DFT results

PSeCl [P21/m]
functional: rVV10
lowest ω_opt(Γ) (< 0 if imaginary): -69.61 cm^-1

Hf2TaMoC4 [P63/mmc]
functional: r2SCAN meta-GGA
total magnetic moment per atom: 0.00 Bohr magnetons per atom

Na3Li2I3Br2 [I4/mmm]
functional: r2SCAN+rVV10
theoretical smallest direct gap including spin–orbit coupling (SOC): 4.02 eV

BaHgZnF6 [P312]
functional: r2SCAN + spin-orbit coupling
spin splitting of the valence band: 14 meV
magnitude of the conduction-band spin splitting: 0.00 meV